DFT results

Within r²SCAN+U, Ag3CuF8 (C222) is found to have a depth of the other spin channel's band edge below the valence band maximum of 0.09 eV and an opposite-spin conduction band edge above the CBM of 0.03 eV.
triclinic Cs2Np3O8(SeO3)2 (P-1, No. 2) was studied in r²SCAN+U, where its depth of the other spin channel's band edge below the valence band maximum equals 0.00 eV and its opposite-spin conduction band edge above the CBM equals 0.13 eV.
Within r²SCAN+U, Rb3PuV2O8 (P-3m1) is found to have a depth of the other spin channel's band edge below the valence band maximum of 2.38 eV and an opposite-spin conduction band edge above the CBM of 0.23 eV.
La2CuFeO6 (R-3) was studied in r²SCAN+U, where its depth of the other spin channel's band edge below the valence band maximum equals 0.58 eV and its opposite-spin conduction band edge above the CBM equals 1.70 eV.
Within r²SCAN+U+rVV10, triclinic MoSe6ICl6 (P-1, No. 2) is found to have a depth of the other spin channel's band edge below the valence band maximum of 0.02 eV and an opposite-spin conduction band edge above the CBM of 0.93 eV.
Within r²SCAN+rVV10, orthorhombic CeEuAgTe3 (cerium europium silver telluride) (Cmcm, No. 63) is found to have a depth of the other spin channel's band edge below the valence band maximum of 0.79 eV and an opposite-spin conduction band edge above the CBM of 0.22 eV.
rhombohedral Sr2RuIrO6 (strontium ruthenium iridium oxide) (R-3, No. 148) was studied in DFT (r2SCAN), where its depth of the other spin channel's band edge below the valence band maximum equals 0.03 eV and its opposite-spin conduction band edge above the CBM equals 0.69 eV.
Within r²SCAN+U, CsRbNpF6 (P-31c) is found to have a depth of the other spin channel's band edge below the valence band maximum of 2.72 eV and an opposite-spin conduction band edge above the CBM of 0.24 eV.
Within r²SCAN+U, tetragonal CH3CeO7S (P41, No. 76) is found to have a depth of the other spin channel's band edge below the valence band maximum of 2.12 eV and an opposite-spin conduction band edge above the CBM of 0.74 eV.